1. amorphous C53H47 at 1.715 g/cm³: r²SCAN+rVV10 (remark: a learned potential made the glass) pressure 5.9 GPa